r2SCAN + SOC run on Sn2Ru3Nb2 (space group R3m), CB electrons (remark: The undoped crystal's own electrons and holes change the coefficient by 10 μV/K or more up to 10¹⁸ per cm³ at 300 K, up to 10¹⁹ at 600 K and up to 10²⁰ at 900 K, and the second set's often at heavier doping and lower temperature too. Those values hang on the gap, and on giving electrons and holes the same relaxation time. HSE06 gives these bands a gap of 0.69 eV) finished: Seebeck coefficient S at T = 600 K and doping concentration 1e+18 cm⁻³ = -142 μV/K, Seebeck coefficient S at T = 600 K and doping concentration 1e+19 cm⁻³ = -248 μV/K, Seebeck coefficient S at T = 600 K and doping concentration 1e+20 cm⁻³ = -157 μV/K, Seebeck coefficient S at T = 600 K and doping concentration 1e+21 cm⁻³ = -42 μV/K